Calculated properties

Ba2AuCdPb6 (Cm); r²SCAN; magnetization M: 0.00 μB per atom
Rb2PdAs2 (Cmcm); r²SCAN+rVV10; magnetization M: 0.00 μB per atom
SnCdTl$_2$Te$_4$ (I$\bar{4}$2m); HSE06; magnetization M: 0.00 μB per atom
Na$_2$BeC$_2$O$_6$ (C2); r²SCAN; magnetization M: 0.00 μB per atom
A-site-ordered perovskite Fe$_4$Cu$_3$YO$_{12}$; r²SCAN+U; magnetization M: 0.00 μB per atom
AlNi$_3$RbO$_8$ (R$\bar{3}$m); r²SCAN+rVV10; magnetization M: 0.00 μB per atom
HgCs$_4$Te$_2$ (P3m1); r²SCAN+rVV10; magnetization M: 0.00 μB per atom
half-Heusler BiPdY (F$\bar{4}$3m); r²SCAN+rVV10; magnetization M: 0.00 μB per atom